Computed values

With PET-OMAD-S (machine-learned potential), we obtain for Rh2CoTe2Se2 (Imma, #74) a volume of the conventional unit cell (Z = 4) of 561.7 Å³.

Calculations on cotunnite-type SrH2 (Pnma) with vdW-DF2 yield a volume of the conventional unit cell (12 atoms) of 186.0 Å³.

With DFT-r2SCAN, we obtain for RhNi3Ca2Sb4 (P-4m2, #115) a volume of the conventional unit cell of 200.9 Å³ and a number of atoms in the cell of 10.

With PBE+U, we obtain for CoKP2O7 (P-1, #2) a volume of the conventional unit cell of 295.2 Å³ and a number of formula units Z of 2.

Calculations on Al2MoTi (I4/mmm, #139) with PET-OMat-S (machine-learned potential) yield a volume of the conventional unit cell (8 atoms) of 124.7 Å³.

With DFT-r2SCAN, we obtain for Ca5(BO3)3F (Cm) a volume of the conventional unit cell of 452.2 Å³ and a number of atoms in the cell of 36.

Calculations on Be2K2O3 (I213, #199) with DFT-HSE06 yield a volume of the conventional unit cell (28 atoms) of 427.0 Å³ and a volume per atom of 15.25 Å³.

With PBE+D3(BJ), we obtain for In4TeSeS2 (P3m1, #156) a volume of the conventional unit cell of 233.8 Å³ and a number of formula units Z of 1.

Calculations on Ru3PtNi2 (P3m1) with DFT-PBEsol yield a volume of the conventional unit cell of 77.06 Å³, a number of atoms in the cell of 6 and a volume per atom of 12.84 Å³.

Calculations on Ni11Sb (P4/nmm, #129) with DFT-r2SCAN yield a volume of the conventional unit cell of 290.9 Å³ and a number of atoms in the cell of 24.

With PET-MAD-S 1.6 (machine-learned potential), we obtain for Ti2HfC2 (R-3m, #166) a volume of the conventional unit cell (hexagonal axes) of 196.6 Å³ and a number of atoms in the cell of 15.

Calculations on Ga3NAs2 (I-4m2, #119) with DFT-PBEsol yield a volume of the conventional unit cell (12 atoms) of 220.0 Å³.

With DFT-r2SCAN, we obtain for Ni3Rh (Pmmn, #59) a volume of the conventional unit cell (8 atoms) of 91.95 Å³ and a volume per atom of 11.49 Å³.

Calculations on L10 RhTi with BEEF-vdW yield a volume of the conventional unit cell (Z = 1) of 30.22 Å³.

With DFT-PBEsol, we obtain for Fe4NbV (F-43m, #216) (remark: doubtful) a volume of the conventional unit cell of 284.6 Å³ and a number of formula units Z of 4.

With MACE-MPA-0 (machine-learned potential), we obtain for CdPtF6 (P-31c) a volume of the conventional unit cell (Z = 2) of 233.3 Å³.

Calculations on ordered In0.5Ga0.5S0.5Se0.5 (R3m, #160) with MACE-MPA-0+D3(BJ) (machine-learned potential) yield a volume of the conventional unit cell (hexagonal axes) of 307.8 Å³ and a number of atoms in the cell of 12.

Calculations on ThNpF9 (P422) with DFT-r2SCAN yield a volume of the conventional unit cell (Z = 1) of 137.5 Å³.

With r2SCAN+rVV10, we obtain for AuCa2P (R-3m, #166) a volume of the conventional unit cell (hexagonal axes) of 313.4 Å³ and a number of atoms in the cell of 12.

With MS2, we obtain for CdBa2H6 (I4/mmm, #139) a volume of the conventional unit cell of 264.1 Å³ and a number of atoms in the cell of 18.

With PET-OMAD-S (machine-learned potential), we obtain for cubic HgF2 a volume of the conventional unit cell of 169.5 Å³ and a number of formula units Z of 4.

Calculations on Ar2Hg (P-3m1, #164) with r2SCAN+rVV10 yield a volume of the conventional unit cell (Z = 1) of 99.30 Å³ and a volume per atom of 33.10 Å³.

Calculations on TlCu2Mg3 (P4/mmm, #123) with DFT-r2SCAN yield a volume of the conventional unit cell of 109.1 Å³, a number of formula units Z of 1 and a volume per atom of 18.18 Å³.

Calculations on pyrite-type PtP2 with DFT-PBEsol yield a volume of the conventional unit cell of 184.6 Å³ and a number of atoms in the cell of 12.